Task: estimate the r2SCAN result for trigonal YZnAlC2 (space group P3m1, no. 156).
Answer: mean atomic volume 13 Å³/atom

Task: estimate the r2SCAN result for tetragonal CeNF (space group P4/nmm, no. 129).
Answer: mean atomic volume 15 Å³/atom